With r2SCAN+rVV10, we obtain for Lu2NiSn2 in C2/m a plasma frequency ωp along a of 2.87 eV, an intraband plasma frequency for b-axis polarisation of 3.22 eV, an ωp (E ∥ c) of 2.79 eV and a largest principal plasma frequency of 3.22 eV.
Calculations on orthorhombic BaCaZnSb2 (barium calcium zinc antimonide) in Cmc2_1, No. 36 with r2SCAN+SOC (remark: The undoped crystal's own electrons and holes change the coefficient by 10 μV/K or more up to 10¹⁸ per cm³ at 300 K, up to 10¹⁹ at 600 K and up to 10¹⁹ at 900 K, and the second set's often at heavier doping and lower temperature too. Those values, of which some even have their sign reversed, hang on the gap, and on giving electrons and holes the same relaxation time. r2SCAN usually makes a gap too narrow. HSE06 gives these bands a gap of 0.36 eV) yield an intrinsic S at 300 K of -34 μV/K, an intrinsic S at 600 K of -37 μV/K and an intrinsic S at 900 K of -36 μV/K.
Calculations on triclinic C6F8O4 in P-1, No. 2 (P = 1.5 GPa) with HSE06+D3(BJ) yield a lowest q = 0 optical phonon frequency ν_opt (minus sign if imaginary) of 55.05 cm⁻¹.
Calculations on tetragonal V-Ni compound VNi5 in P4/mmm, No. 123 with MACE-MPA-0 (machine-learned potential) (remark: without LO-TO splitting) yield a top zone-centre optical mode of 265 cm⁻¹.
Calculations on monoclinic RbYW2O8 (rubidium yttrium tungsten oxide) in C2/c, No. 15 with HSE06 yield a theoretical band-gap energy of 5.15 eV.
With r²SCAN, we obtain for orthorhombic Ca-Pt-Al compound CaPtAl in Pbcm, No. 57 (remark: metallic, and in good metals electrons carry most of the heat) a Pugh's ratio B/G of 2.33, a longitudinal sound velocity of 4.21 km/s, a shear wave velocity of 2.20 km/s, a mean sound speed of 2.46 km/s, a Debye temperature TD of 267 K and a theoretical minimum κL of 0.63 W/m-K.
With HSE06, we obtain for cerium incorporated on the zirconium site (Ce_{Zr}) in ZrO2 glass (remark: this method missed its lab check; a learned potential made the glass) a standard deviation over sites of the vertical charge transition level above the VBM, charge 0 to -1 of 0.24 eV and a standard deviation over sites of the vertical charge transition level above the VBM, charge -1 to 0 of 0.25 eV.
With r²SCAN, we obtain for WMnIr6 in P4/mmm a magnetization M of 0.45 μB per atom.
With r2SCAN shifted to the HSE06 gap, we obtain for monoclinic Rb-Mg-Cd-Pb compound Rb4MgCdPb2 in C2/m, No. 12 a refractive index in the long-wavelength limit of 3.56, an electronic part of the relative permittivity (εel) of 12.7, a real refractive index (589 nm) of 2.63, a long-wavelength refractive-index anisotropy of 0.855, an optical birefringence at 589 nm of 1.345 and a direct optical absorption onset E_onset at 1 μm⁻¹ of 0.66 eV.
With r2SCAN+rVV10 with HSE06 band edges, we obtain for the Zn(0001)/BaMg2As2(0001) interface (remark: this method failed a lab check: a barrier's change between two metals on one substrate) a ΦBn of 0.495 eV and a ΦBp of 1.08 eV.
Calculations on tetragonal Ag5GaBr8 (silver gallium bromide) in I-4m2, No. 119 with r2SCAN+rVV10 yield a CBM effective mass of 0.42 m_e.
With HSE06+BSE, we obtain for orthorhombic YSeI in Pmmn, No. 59 (under biaxial strain of -2% in the (001) plane) an EB of the lowest-lying direct exciton of 0.418 eV and an index of refraction at 589 nm (excitons included) of 2.573.
With phonons alone in r2SCAN, at 300 K, we obtain for orthorhombic Lu3GeSe2 in Immm, No. 71 an electron mean free path λ at 300 K (r2SCAN) of 11.8 nm.
With HSE06+D3(BJ), we obtain for trigonal ZrSSe in P-3m1, No. 164 (lattice fixed to that of PtSSe) (remark: doubtful: it relaxed to a cell whose proportions differ from the given one's by over 8%) a lowest q = 0 optical phonon frequency ν_opt (minus sign if imaginary) of 89.50 cm⁻¹.
Calculations on tetragonal Pt4B (platinum boride) in P4/nmm, No. 129 with r²SCAN yield an atomic volume of 13.9 Å³/atom.
Calculations on orthorhombic Ho-Co-Ga compound Ho6Co2Ga in Immm, No. 71 with r²SCAN yield a formation energy of -0.27 eV atom⁻¹.
Calculations on triclinic H2InCl5 in P1, No. 1 (lattice fixed to that of H2GaCl5) with evGW0@r2SCAN yield a theoretical band-gap energy of 6.81 eV.
Calculations on orthorhombic K2Al2O(OH)6 in Aea2, No. 41 with r2SCAN, Reuss's bound at 300 K yield a r2SCAN-calculated K_Reuss at 300 K of 28.3 GPa.
Calculations on cubic Mn2AuSe4 (manganese gold selenide) in Fd-3m, No. 227 with r²SCAN yield an atomic volume of 22.0 Å³/atom.
With HSE06, we obtain for triclinic Fe3Ga2Si3 (iron gallium silicide) in P-1, No. 2 a size of the largest magnetic moment inside any iron atomic sphere of 1.78 μ_B.
Calculations on Sr vacancy in SrThBr6 in Pmma with r2SCAN+rVV10 with HSE06 band edges yield a 300 K emission peak width (FWHM) for capture of a CBM electron by the -1 charge state of 0.56 eV.
With r²SCAN, we obtain for the (0 0 1) face of tetragonal NaGdO2 (sodium gadolinium oxide) in I4_1/amd, No. 141 (outermost layer O, subsurface NaGd) a perpendicular relaxation of the outermost oxygen atoms away from the slab's central plane of -0.15 Å.
With r²SCAN, we obtain for monoclinic Ca3Ce2ThN6 (calcium cerium thorium nitride) in C2/m, No. 12 a C11 of 200 GPa, a C12 of 91.7 GPa, a C13 of 87.2 GPa, a C22 of 261 GPa, a C23 of 67.6 GPa and a C33 of 232 GPa.
Calculations on trigonal Sr-Ca-Mg-Sn compound SrCaMg2Sn2 in P3m1, No. 156 with HSE06+SOC yield an intrinsic S at 300 K of -24 μV/K, an intrinsic S at 600 K of -41 μV/K and an intrinsic S at 900 K of -50 μV/K.
Calculations on monoclinic ordered Sn0.4Si0.6 in Cm, No. 8 (lattice fixed to that of Ge2Si3) with PBEsol yield a DOS near EF (about ±0.2 eV) of 0.100 states/eV per atom.
With r2SCAN+rVV10, we obtain for triclinic C10H12N4OS in P-1, No. 2 a S NQCC (absolute value) of 37.3 MHz and a highest ν_NQR(S) of 19.1 MHz.
With r2SCAN+rVV10, we obtain for orthorhombic Sr2MnInSe5 (strontium manganese indium selenide) in Cmc2_1, No. 36 a ρλ along the worst axis of 109 ×10⁻¹⁶ Ω m² and a current spin polarisation P of 100 %.
Calculations on ScIn in Cmcm with r²SCAN yield a ρλ along the worst axis of 52.0 ×10⁻¹⁶ Ω m² and a current spin polarisation P of -32 %.
Calculations on Pr4As3 in I-43d with r²SCAN yield a r2SCAN superconducting gap anisotropy on the Fermi surface of 23 %, an intrinsic coherence length ξ0 from r²SCAN of 27 nm, an intrinsic London penetration depth calculated with r²SCAN of 110 nm, a λep⟨(ħω)²⟩ with the r²SCAN functional of 144 meV² and a logarithmic average phonon frequency ω_log of 10.8 meV.
With vdW-DF-cx, we obtain for Ca3TeO6 in P21/c an atomic volume of 13.0 Å³/atom.
Calculations on orthorhombic Sc2ZrN (scandium zirconium nitride) in Immm, No. 71 with r²SCAN yield a lowest q = 0 optical phonon frequency ν_opt (minus sign if imaginary) of 164.8 cm⁻¹.
With r2SCAN with HSE06 band edges, we obtain for chromium incorporated on the zinc sublattice (Cr_{Zn}) in ZnSe (zinc(II) selenide) a no-phonon line energy for electron trapping by the defect in charge state +1 of 1.60 eV, a lattice reorganization energy λ (e⁻ capture, initial q = +1) of 0.29 eV, a mean phonon energy of the q → q − 1 electron-capture transition with q = +1 of 22 meV, a lower bound on the Huang–Rhys factor S for electron capture in charge state +1 of 13.1, a classical barrier height Eb for radiationless electron capture at defect charge +1 of 1.47 eV and a luminescence band maximum for radiative capture of an electron by the defect with charge +1 of 1.31 eV.